compound & space group & functional & result \\
\hline
LaScMgSn$_{2}$ & I$\bar{4}$m2 & r²SCAN & B$_{0}$ 60 GPa \\
YRuPtSi$_{2}$ & I$\bar{4}$m2 & r²SCAN & mean Y Bader volume 14.6 Å³; mean Ru Bader volume 18.7 Å³; mean Pt Bader volume 22.1 Å³; mean Si Bader volume 13.6 Å³ \\